First-principles data

Calculations on KNaPH (P3m1) with r2SCAN yield a unit cell volume of 92.25 Å³ and a number of formula units Z of 1.
Calculations on B2SeS (C2/m) with r2SCAN+D4 yield a unit cell volume of 242.1 Å³ and a number of atoms in the cell of 16.
Calculations on Ag2AlGaS2Te2 (P1) with PET-MAD-S 1.6 (machine-learned potential) yield a unit cell volume (8 atoms) of 205.4 Å³ and a volume per atom of 25.67 Å³.
With PBEsol, we obtain for BaSnSO2 (P4/mmm) a unit cell volume (5 atoms) of 88.63 Å³ and a volume per atom of 17.73 Å³.
Calculations on Ba3BiSnO4 (C2/m) with r2SCAN yield a unit cell volume of 761.4 Å³ and a number of atoms in the cell of 36.
Calculations on Ti2NbAl3 (P-6m2) with MACE-MPA-0 (machine-learned potential) yield a unit cell volume of 100.6 Å³ and a number of formula units Z of 1.
With revTPSS, we obtain for CsTi3Bi5 (P6/mmm) a unit cell volume of 273.7 Å³ and a number of atoms in the cell of 9.
With PBEsol, we obtain for PtNiGeSi (Pm) a unit cell volume of 111.9 Å³ and a number of atoms in the cell of 8.
With PBEsol, we obtain for Sc2BiAs (R-3m) a unit cell volume (hexagonal axes) of 274.0 Å³ and a number of formula units Z of 3.
Calculations on V3Cr3RhGa (R3) with r2SCAN (remark: doubtful: a missing or small moment may come from starting with too little spin, or none) yield a unit cell volume (hexagonal axes, 24 atoms) of 304.0 Å³.
With PBEsol, we obtain for Cu4SiP (R-3m) a unit cell volume (hexagonal axes) of 240.7 Å³, a number of atoms in the cell of 18 and a volume per atom of 13.37 Å³.
With r2SCAN+D3(BJ), we obtain for As (R-3m) a unit cell volume (hexagonal axes, 24 atoms) of 699.6 Å³ and a volume per atom of 29.15 Å³.
With r2SCAN, we obtain for Ba2MgNbO6 (Fm-3m) a unit cell volume (Z = 4) of 550.8 Å³.
Calculations on Y4PtIn3 (P4/mmm) with PBEsol yield a unit cell volume (Z = 1) of 194.5 Å³.
Calculations on HfMoTi2O8 (C222) with PET-OMat-S (machine-learned potential) yield a unit cell volume of 306.7 Å³, a number of formula units Z of 2 and a volume per atom of 12.78 Å³.
Calculations on CsAu(NH3) (C2/c) with r2SCAN yield a unit cell volume of 865.4 Å³, a number of atoms in the cell of 48 and a volume per atom of 18.03 Å³.
Calculations on AcPtAl (P4/nmm) with r2SCAN yield a unit cell volume of 144.4 Å³ and a number of formula units Z of 2.
Calculations on La4Al4SeS (C2/m) with r2SCAN+rVV10 yield a unit cell volume (20 atoms) of 522.0 Å³ and a volume per atom of 26.10 Å³.
Calculations on GaAlH6 (R-3) with r2SCAN yield a unit cell volume (hexagonal axes) of 204.5 Å³ and a number of atoms in the cell of 24.
With r2SCAN, we obtain for LaPtGe (P-6m2) a unit cell volume of 206.6 Å³, a number of atoms in the cell of 9 and a volume per atom of 22.96 Å³.
Calculations on Na4NiPtSe4 (Cm) with SevenNet-l3i5 (machine-learned potential) yield a unit cell volume (Z = 2) of 454.9 Å³.
Calculations on In4AlN2Sb3 (Imm2) with PBEsol yield a unit cell volume (20 atoms) of 483.1 Å³.
With r2SCAN+D3(BJ), we obtain for V4Se5S3 (Cm) a unit cell volume of 471.9 Å³ and a number of formula units Z of 2.
With PBEsol, we obtain for Mn3Ga2Al2 (C2/m) a unit cell volume (Z = 2) of 183.3 Å³ and a volume per atom of 13.09 Å³.